Simulation summary

With r2SCAN+rVV10, we obtain for Ag8BiTe6 (R-3) a states at the Fermi level per eV per atom of its element (Ag 4d) of 0.12, a states at the Fermi level per eV per atom of its element (Bi 6s) of 0.074, a states at the Fermi level per eV per atom of its element (Bi 6p) of 0.12, a states at the Fermi level per eV per atom of its element (Te 5s) of 0.009 and a states at the Fermi level per eV per atom of its element (Te 5p) of 0.89. Calculations on ZnInGaSe4 (I-4) with r2SCAN+rVV10 shifted to the HSE06 gap yield a refractive index at long wavelengths of 2.62, an electronic permittivity of 6.85, a refractive index at 589 nm of 2.90, a birefringence at long wavelengths of 0.039, a birefringence at 589 nm of 0.081 and an onset of direct absorption at 1 per μm of 2.22 eV.